Sc5BTe4 (space group I4/m) | HSE06 | magnitude of the largest Sc magnetic moment within atomic spheres 0.14 Bohr magnetons